Simulation summary

Crystal  Symmetry  Case  Method  Theoretical E_gap [eV]
beta-La₂WO₆  P2₁2₁2₁, No. 19  -  DFT-HSE06  4.77
C₁₀H₂₀Br₂GeS₄  P2/c, No. 13  -  DFT-HSE06  3.68
CdTl₄P₄Se  R3m, No. 160  +1.2% uniaxial strain along [1-100]  DFT-r2SCAN  0.00
NaAgAl₂S₄  I4̄2m, No. 121  -  DFT-HSE06  3.22
Gd₃SiSe₂  Immm, No. 71  -  DFT-HSE06  0.00
Cs₃MoO₅  I4/mmm, No. 139  -  DFT-HSE06  3.45
GaAl₂BN₄  I4̄2m, No. 121  -  DFT-HSE06  4.37
Ni9SnGe2  P4/mmm  -  DFT-r2SCAN  0.00
PdSe₂S₄Br₂  P1̄, No. 2  -  DFT-HSE06  2.11
Tl3SbO7  Cmcm  -  DFT-HSE06  0.30
Ba2Al3Sn  Pmm2  -  DFT-HSE06  0.00
BaSn₂O₃  C2/c, No. 15  -  DFT-HSE06  1.73